When Mo4CuB3 in I4/mcm (no spin) is calculated with r2SCAN, the ρ_calc is 8.94 g cm⁻³, the cohesive energy E_c is 5.89 eV/atom and the DOS at the Fermi level is 0.634 per eV per atom. When NbWGe₄ in P4/mmm is calculated with MACE-MPA-0 (machine-learned potential), the lowest zone-centre optic mode frequency (negative when imaginary) is 100.5 cm⁻¹. We ran r2SCAN on GdZnAl in P6₃mc and found that its maximum local magnetic moment is 7.17 μ_B, its volume magnetization μ_0M is 0.00 T, its absolute spin polarisation at the Fermi level is 0.0 % and its ferromagnetic stabilization energy relative to the lowest competing magnetic order is -17 meV per magnetic atom. We ran r2SCAN+rVV10 on BaYSb in I4/mmm and found that its computed band gap is 0.0 eV.